Crystal & Functional & Quasiparticle renormalization factor Z at the VBM & Spectral weight of the quasiparticle peak at the CBM \\
\hline
crednerite MnCuO₂ & GW (G₀W₀@r2SCAN) & 0.65 & 0.66 \\